DFT results

With Stillinger-Weber (force field), we obtain for S2 Se1 Te1 Zn4 (R3m) a cell volume V (hexagonal axes) of 550.0 Å³ and a number of formula units Z of 3. With r2SCAN meta-GGA, we obtain for F7 Li2 Rh1 (P42/m) a cell volume (20 atoms) of 313.6 Å³. With r2SCAN meta-GGA, we obtain for Be2 H6 K1 Li1 (I4/mmm) a cell volume V (40 atoms) of 445.2 Å³ and a volume per atom of 11.13 Å³. With r²SCAN+U, we obtain for CaVP2O7 (P-1) a unit cell volume of 256.3 Å³ and a number of atoms in the cell of 22. With HSE06 hybrid DFT, we obtain for trigonal HfMo2O8 (P-3m1) a unit cell volume of 193.8 Å³ and a number of formula units Z of 1. Calculations on As1 In5 P2 Sb2 (R3m) with DFT (PBEsol) yield a unit cell volume (hexagonal axes) of 885.4 Å³ and a number of formula units Z of 3. Calculations on Cd4 S4 Se1 Zn1 (Cm) with PW91 yield a unit cell volume of 514.8 Å³, a number of atoms in the cell of 20 and a volume per atom of 25.74 Å³. Calculations on C27 Ca26 Se9 Th1 (P3m1) with HSE06 hybrid DFT yield a unit cell volume of 1197 Å³, a number of formula units Z of 1 and a volume per atom of 19.00 Å³. With r2SCAN meta-GGA, we obtain for Sc2Hf6AsP3 (Amm2) a volume of the unit cell of 440.4 Å³ and a number of formula units Z of 2. Calculations on B2 PdCu with r2SCAN meta-GGA yield a cell volume (2 atoms) of 26.46 Å³. With PET-OMat-S (machine-learned potential), we obtain for As2 Na2 Zr1 (P-3m1) a conventional cell volume of 118.2 Å³, a number of formula units Z of 1 and a volume per atom of 23.63 Å³. Calculations on O1 Sr1 Y1 (C2/m) with DFT (PBEsol) yield a conventional cell volume (Z = 8) of 761.5 Å³ and a volume per atom of 31.73 Å³. With DFT (PBEsol), we obtain for Ni2 W1 (Immm) a volume of the conventional unit cell (6 atoms) of 72.05 Å³ and a volume per atom of 12.01 Å³. With DFT (PBEsol), we obtain for Hf2 K1 La1 O6 (P4/mmm) a volume of the unit cell (10 atoms) of 135.8 Å³. Calculations on Ag1 Ga2 Pd2 (P-3m1) with r²SCAN-L yield a conventional cell volume (5 atoms) of 86.95 Å³. With rev-vdW-DF2, we obtain for EuGe2-type strontium digermanide a cell volume (3 atoms) of 76.08 Å³ and a volume per atom of 25.36 Å³. With rev-vdW-DF2, we obtain for Al4 Ti5 Zn1 (P4/mmm) a volume of the conventional unit cell of 159.4 Å³, a number of atoms in the cell of 10 and a volume per atom of 15.94 Å³. Calculations on As5 B2 In3 (Imm2) with DFT-LDA yield a unit cell volume of 418.2 Å³ and a number of formula units Z of 2. With r²SCAN+rVV10, we obtain for In1 N2 Sc1 (P4/mmm) a cell volume V of 47.85 Å³, a number of formula units Z of 1 and a volume per atom of 11.96 Å³. Calculations on F5 Ir1 Ti1 (C2/m) with r²SCAN+U+rVV10 yield a volume of the conventional unit cell of 1566 Å³ and a number of formula units Z of 16. With DFT (PBEsol), we obtain for Cr2 Ni3 P3 Pd1 (Amm2) a volume of the conventional unit cell of 205.5 Å³, a number of formula units Z of 2 and a volume per atom of 11.42 Å³. With SevenNet-l3i5 (machine-learned potential), we obtain for SrSbP (P4/nmm) a cell volume (Z = 2) of 175.1 Å³. Calculations on N8 Nb1 Ti7 (C2/m) with SevenNet-l3i5 (machine-learned potential) yield a cell volume of 313.3 Å³, a number of atoms in the cell of 32 and a volume per atom of 9.790 Å³. With r2SCAN meta-GGA, we obtain for Ga1 K1 O8 Ti3 (P2/m) a unit cell volume (26 atoms) of 300.8 Å³ and a volume per atom of 11.57 Å³.